Simulation summary

* In(IO₃)₂(OH)·H₂O [P1̄, #2]: r2SCAN+rVV10 electron effective mass 1.20 m_e
* Li2SrCaBi2 [P-3m1]: TASK electron effective mass 0.42 m_e